Crystal & Space group & System & Method & Remark & Result \\
\hline
LuCuSn intermetallic & P6$_{3}$/mmc & - & HSE06 & - & calculated VBM–CBM gap 0.00 eV \\
tantalum titanium silicide TaTiSi$_{4}$ & C2/m & using the ZrTiSi$_{4}$ cell parameters & GGA-PBEsol & - & calculated VBM–CBM gap 0.00 eV \\
calcium scandium oxide Ca$_{2}$Sc$_{2}$O$_{5}$ & P$\bar{3}$m1 & - & HSE06 & - & calculated VBM–CBM gap 4.88 eV \\
thallium phosphide TlP$_{5}$ & Pmc2$_{1}$ & holes in the valence band & HSE06 + SOC & - & highest power factor normalised by the relaxation time at 300 K 12 ×10¹⁰ W/(m K² s); highest power factor normalised by the relaxation time at 600 K 27 ×10¹⁰ W/(m K² s); highest power factor normalised by the relaxation time at 900 K 35 ×10¹⁰ W/(m K² s) \\
PdCoO$_{2}$/c-BN(110) & - & - & r²SCAN & - & interface energy 0.89 J/m^2 \\
Zn$_{2}$SnGeAs$_{4}$ (110) & I$\bar{4}$ & terminated by As over ZnGe, from the bulk band edges & r²SCAN & - & valence band maximum below the vacuum level 5.13 eV \\
VSn$_{2}$ intermetallic & Fddd & - & r²SCAN & - & density ρ 7.71 g cm⁻³ \\
TaMnP & Pnma & - & r²SCAN & - & unsigned on-site spin magnetic moment (Mn, w/ SOC) 2.31 μB \\
magnesium zirconium sulfide Mg$_{6}$ZrS$_{8}$ & Fm$\bar{3}$m & - & r²SCAN & - & slope of E$_{g}$ versus pressure -21.1 meV/GPa; calculated dE_g/d ln V 1.43 eV; calculated direct band gap deformation potential ∂E$_{g}$,dir/∂ln V 2.10 eV; hydrostatic bulk modulus 68.0 GPa \\
PtNi$_{2}$Al$_{3}$ intermetallic & P4/mmm & - & BEEF-vdW & - & lowest zone-centre optic mode frequency (negative when imaginary) 89.01 1/cm \\
potassium silver hafnium chloride KAgHfCl$_{6}$ & P$\bar{3}$1c & - & r2SCAN+rVV10 & - & shear modulus 5.0 GPa; Young's modulus of elasticity 13.6 GPa; Poisson's ratio 0.37; density ρ 3.48 g cm⁻³; hydrostatic bulk modulus 15.4 GPa; universal anisotropy 5.6 \\
Sr$_{2}$TeAt$_{2}$ & P$\bar{3}$m1 & - & r2SCAN+rVV10 shifted to the HSE06 gap & - & long-wavelength refractive index 2.14; electronic dielectric constant 4.59; index of refraction at 589 nm 2.26; birefringence Δn at long wavelengths 0.003; birefringence at 589 nm 0.006; Abbe no. 13 \\
CsSbTe2 & R3m & - & r²SCAN & doubtful & hole conductivity effective mass (directional harmonic mean) 1.423 mₑ \\
K2AgNiBr6 & I4/m & - & r2SCAN+U+rVV10 & - & formation energy -1.06 eV per atom \\
Pm-3m LaAlO3(110) on P-3m1 La2O3(0001) & - & - & r2SCAN+rVV10 with HSE06 band edges & - & valence band offset E$_{v}$(film) − E$_{v}$(substrate) 0.31 eV; conduction band offset E$_{c}$(film) − E$_{c}$(substrate) -0.09 eV \\
Ag3Ru(NH3)6(CN)6·2H2O & P-1 & - & r2SCAN+rVV10 & - & average Bader volume per Ag atom 24.0 Å^3; average Bader volume per Ru atom 12.9 Å^3; average Bader volume per C atom 12.9 Å^3; average Bader volume per O atom 18.0 Å^3; average Bader volume per N atom 16.8 Å^3; average Bader volume per H atom 3.0 Å^3 \\